DFT results

Crystal  Symmetry  Theory  Electron effective mass along an axis tilted 26 degrees from [1−11] [m₀]  Electron effective mass along an axis tilted 19 degrees from [011] [m₀]  Electron effective mass along an axis tilted 14 degrees from [11−1] [m₀]
C24H12Br2O6  P-1, triclinic  r2SCAN+rVV10  3.7  4.0  5.1